{"formula": "InP: InP with 2 C and 2 O added, and 1 In and 1 P removed, in charge state −2, structure 5bdcf9", "xc": "PBEsol", "E_rel (start = 0) [eV]": -3.12}
{"formula": "Cu: the Cu(111) surface with 2 C and 3 O added, structure 5b64f4", "xc": "PBEsol", "E_rel (start = 0) [eV]": -0.90}